{"compound": "Co2 Pd1 Zn2", "space_group": "P4/nmm, #129", "method": "r²SCAN", "remark": "the magnetic order is undecided", "magnetic moment [μ_B/atom]": 0.7}
{"compound": "K2 Mg5 Sn3", "space_group": "I4/mmm, #139", "method": "r²SCAN", "magnetic moment [μ_B/atom]": 0.0}
{"compound": "Co1 Cu1 Zr4", "space_group": "P4/mcc, #124", "method": "r²SCAN", "remark": "the magnetic order is undecided", "magnetic moment [μ_B/atom]": 0.0}
{"compound": "Fe1 La1 O6 Ru2", "space_group": "R3, #146", "system": "(0001)-plane biaxial strain: +2.4%", "method": "HSE", "magnetic moment [μ_B/atom]": 0.7}
{"compound": "Al3 N1 O3", "space_group": "R-3m, #166", "method": "r²SCAN", "magnetic moment [μ_B/atom]": 0.0}
{"compound": "B1 P1 Si2", "space_group": "Cc, #9", "method": "r2SCAN+rVV10", "magnetic moment [μ_B/atom]": 0.0}
{"compound": "Gd2O3", "space_group": "Ia-3", "method": "r2SCANh", "magnetic moment [μ_B/atom]": 0.0}
{"compound": "Ge1 Mo9", "space_group": "P21/c, #14", "method": "r²SCAN", "magnetic moment [μ_B/atom]": 0.0}
{"compound": "Cr1 Se6 U2", "space_group": "P21/c, #14", "method": "r²SCAN", "magnetic moment [μ_B/atom]": 0.7}
{"compound": "La1 O8 Pa1 V2", "space_group": "I-4, #82", "method": "r²SCAN", "magnetic moment [μ_B/atom]": 0.2}
{"compound": "Pu1 Rh2", "space_group": "Fd-3m, #227", "method": "PBEsol+SOC", "magnetic moment [μ_B/atom]": 1.4}
{"compound": "SnONH", "space_group": "Pnma", "method": "HSE06+D3", "magnetic moment [μ_B/atom]": 0.0}
{"compound": "MnRhAu2", "space_group": "I-4m2", "method": "r²SCAN", "magnetic moment [μ_B/atom]": 0.0}
{"compound": "Co1 Cs1 Se3 Y1", "space_group": "Cmcm, #63", "method": "r2SCAN+rVV10", "magnetic moment [μ_B/atom]": 0.0}
{"compound": "Co1 Cu2 La2", "space_group": "C2/m, #12", "method": "r²SCAN", "magnetic moment [μ_B/atom]": 0.0}
{"compound": "Np1 Rb2 Se6 Y2", "space_group": "C2/m, #12", "method": "r2SCAN+rVV10", "magnetic moment [μ_B/atom]": 0.0}
{"compound": "Cr3 Cu2 S8 Ta1", "space_group": "R-3m, #166", "method": "r²SCAN", "magnetic moment [μ_B/atom]": 0.0}
{"compound": "Cr2GaC MAX phase", "method": "GGA-PBEsol", "remark": "the magnetic order is undecided", "magnetic moment [μ_B/atom]": 0.0}
{"compound": "Ruddlesden-Popper Sr3Cr2O7", "space_group": "I4/mmm, #139", "method": "r²SCAN", "magnetic moment [μ_B/atom]": 0.0}
{"compound": "Fe1 Ir6 Ti1", "space_group": "P4/mmm, #123", "method": "r²SCAN", "magnetic moment [μ_B/atom]": 0.0}
{"compound": "Ga1 Mn2 Si1", "space_group": "P312, #149", "method": "r²SCAN", "magnetic moment [μ_B/atom]": 1.2}
{"compound": "monoclinic MoO2", "space_group": "P21/c", "method": "BLYP", "magnetic moment [μ_B/atom]": 0.0}
{"compound": "As4 Ba3 Ni6 O24 V2", "space_group": "P1, #1", "method": "r2SCAN+U", "magnetic moment [μ_B/atom]": 0.0}
{"compound": "ω-Zr", "space_group": "P6/mmm, #191", "method": "r2SCAN+D4", "magnetic moment [μ_B/atom]": 0.0}
{"compound": "Fe1 Li1 O10 Se4", "space_group": "Pnc2, #30", "method": "r2SCAN+U", "magnetic moment [μ_B/atom]": 0.0}
{"compound": "Ga2 S5 Ti1", "space_group": "P-1, #2", "method": "r2SCAN+rVV10", "magnetic moment [μ_B/atom]": 0.0}
{"compound": "O1 Ti3", "space_group": "P-31c, #163", "method": "r²SCAN", "magnetic moment [μ_B/atom]": 0.0}
{"compound": "Cr1 Pt12 Sn3", "space_group": "P4/mmm, #123", "method": "r²SCAN", "magnetic moment [μ_B/atom]": 0.2}
{"compound": "Ac1 K4 Np3 O12", "space_group": "C2/m, #12", "method": "r2SCAN+U", "magnetic moment [μ_B/atom]": 0.0}
{"compound": "Mn2 Ni9 Pt1", "space_group": "P-3m1, #164", "system": "(0001) surface, film thickness 18.4 Å", "method": "r²SCAN", "magnetic moment [μ_B/atom]": 1.2}
{"compound": "Cu1 O1", "space_group": "P42/mmc, #131", "method": "r2SCAN+U", "magnetic moment [μ_B/atom]": 0.0}
{"compound": "Co4 Eu1 P3", "space_group": "P4/mmm, #123", "system": "(001)-plane biaxial strain: -2%", "method": "r²SCAN", "magnetic moment [μ_B/atom]": 0.9}